Computed values

Within r2SCAN+rVV10 shifted to the HSE06 gap, NaCa$_2$ScTe$_4$ (P2/m) is found to have a zero-frequency electronic refractive index of 2.69, a high-frequency dielectric constant of 7.21, a n(589 nm) of 3.13, a zero-frequency electronic birefringence Δn(0) of 0.148, an optical birefringence at 589 nm of 0.413 and a direct absorption onset at α = 1 μm⁻¹ of 2.22 eV.
Within r2SCAN+rVV10 shifted to the HSE06 gap, Rb$_2$Li$_2$GeS$_4$ (C2/c) is found to have a zero-frequency electronic refractive index of 1.96, a high-frequency dielectric constant of 3.84, a n(589 nm) of 2.02, a zero-frequency electronic birefringence Δn(0) of 0.029, an optical birefringence at 589 nm of 0.032 and an Abbe number (ν$_d$) of 22.
Within r2SCAN shifted to the HSE06 gap, Ba4Tc3O10 (I4/mmm) is found to have a zero-frequency electronic refractive index of 2.43, a high-frequency dielectric constant of 5.91, a n(589 nm) of 2.62, a zero-frequency electronic birefringence Δn(0) of 0.047, an optical birefringence at 589 nm of 0.087 and an Abbe number (ν$_d$) of 7.9.
Experimentally, MgF2 (P42/mnm) has a refractive index of 1.38 (approximate), an electronic permittivity of 1.91 (rutile) and a size of the birefringence of 0.012 (single crystal, green light, optically positive). Within r2SCAN shifted to the HSE06 gap, rutile magnesium fluoride (P4$_2$/mnm) is found to have a zero-frequency electronic refractive index of 1.37, a high-frequency dielectric constant of 1.89, a n(589 nm) of 1.38, a zero-frequency electronic birefringence Δn(0) of 0.013, an optical birefringence at 589 nm of 0.013 and an Abbe number (ν$_d$) of 130.
Fr$_4$RbP$_4$ (Cm) was studied in r2SCAN+rVV10 shifted to the HSE06 gap, where its zero-frequency electronic refractive index equals 2.83, its high-frequency dielectric constant equals 8.03, its n(589 nm) equals 2.63, its zero-frequency electronic birefringence Δn(0) equals 0.816, its optical birefringence at 589 nm equals 0.260 and its direct absorption onset at α = 1 μm⁻¹ equals 0.84 eV.
Mn5VO8 (C2/m) was studied in r2SCAN+U shifted to the HSE06 gap, where its zero-frequency electronic refractive index equals 2.16, its high-frequency dielectric constant equals 4.68, its n(589 nm) equals 2.27, its zero-frequency electronic birefringence Δn(0) equals 0.033, its optical birefringence at 589 nm equals 0.026 and its direct absorption onset at α = 1 μm⁻¹ equals 3.07 eV.
Experimentally, CaBe2(PO4)2 (P21/c) has a refractive index of 1.595 (hurlbutite, single crystal, at 589 nm, least principal value). Within r2SCAN shifted to the HSE06 gap, hurlbutite (CaBe$_2$(PO$_4$)$_2$) is found to have a zero-frequency electronic refractive index of 1.60, a high-frequency dielectric constant of 2.56, a n(589 nm) of 1.61, a zero-frequency electronic birefringence Δn(0) of 0.010, an optical birefringence at 589 nm of 0.011 and an Abbe number (ν$_d$) of 89.
antifluorite rubidium oxide was studied in r2SCAN+rVV10 shifted to the HSE06 gap, where its zero-frequency electronic refractive index equals 1.79, its high-frequency dielectric constant equals 3.20, its n(589 nm) equals 1.86, its Abbe number (ν$_d$) equals 14, its direct absorption onset at α = 1 μm⁻¹ equals 3.50 eV and its calculated energy difference ΔE (absorption onset minus band gap) equals 0.72 eV.
BiBS$_3$O$_{12}$ (C2/c) was studied in r2SCAN shifted to the HSE06 gap, where its zero-frequency electronic refractive index equals 1.69, its high-frequency dielectric constant equals 2.84, its n(589 nm) equals 1.70, its zero-frequency electronic birefringence Δn(0) equals 0.029, its optical birefringence at 589 nm equals 0.030 and its Abbe number (ν$_d$) equals 55.
C$_{15}$H$_{13}$ClNO$_2$PSe (P-1) was studied in r2SCAN+rVV10 shifted to the HSE06 gap, where its zero-frequency electronic refractive index equals 1.82, its high-frequency dielectric constant equals 3.31, its n(589 nm) equals 1.87, its zero-frequency electronic birefringence Δn(0) equals 0.133, its optical birefringence at 589 nm equals 0.149 and its Abbe number (ν$_d$) equals 20.
Within r2SCAN shifted to the HSE06 gap, RbTiNbO$_5$ (Pnma) is found to have a zero-frequency electronic refractive index of 2.01, a high-frequency dielectric constant of 4.05, a n(589 nm) of 2.07, a zero-frequency electronic birefringence Δn(0) of 0.092, an optical birefringence at 589 nm of 0.101 and an Abbe number (ν$_d$) of 26.
NaInSiF$_6$ (P312) was studied in r2SCAN shifted to the HSE06 gap, where its zero-frequency electronic refractive index equals 1.51, its high-frequency dielectric constant equals 2.27, its n(589 nm) equals 1.53, its zero-frequency electronic birefringence Δn(0) equals 0.012, its optical birefringence at 589 nm equals 0.017 and its Abbe number (ν$_d$) equals 28.
Within r2SCAN shifted to the HSE06 gap, niobium oxyphosphate (Pnma) is found to have a zero-frequency electronic refractive index of 1.89, a high-frequency dielectric constant of 3.57, a n(589 nm) of 1.93, a zero-frequency electronic birefringence Δn(0) of 0.152, an optical birefringence at 589 nm of 0.165 and an Abbe number (ν$_d$) of 29.
alpha-cobalt sulfate was studied in r2SCAN+U shifted to the HSE06 gap, where its zero-frequency electronic refractive index equals 1.72, its high-frequency dielectric constant equals 2.95, its n(589 nm) equals 1.74, its zero-frequency electronic birefringence Δn(0) equals 0.029, its optical birefringence at 589 nm equals 0.033 and its Abbe number (ν$_d$) equals 57.
Sr$_2$BiAlTe$_5$ (Cmc2$_1$) was studied in r2SCAN shifted to the HSE06 gap + SOC, where its zero-frequency electronic refractive index equals 3.22, its high-frequency dielectric constant equals 10.4, its n(589 nm) equals 3.54, its zero-frequency electronic birefringence Δn(0) equals 0.150, its optical birefringence at 589 nm equals 0.542 and its direct absorption onset at α = 1 μm⁻¹ equals 1.44 eV.
Within r2SCAN+U shifted to the HSE06 gap, Sr2NiRhO6 (P21/c) is found to have a zero-frequency electronic refractive index of 3.14, a high-frequency dielectric constant of 9.88, a n(589 nm) of 3.23, a zero-frequency electronic birefringence Δn(0) of 0.044, an optical birefringence at 589 nm of 0.644 and a direct absorption onset at α = 1 μm⁻¹ of 1.36 eV.